Computed values

[r2SCAN] Rb2MoAs2O9 in P-1, triclinic: principal component of the electric field gradient at the molybdenum site = 8.06 ×10²¹ V/m², (V_xx − V_yy)/V_zz at the Mo site = 0.98, absolute value of eQV_zz/h at the molybdenum nucleus = 4.29 MHz, Mo NQR frequency ν_NQR (highest line) = 1.14 MHz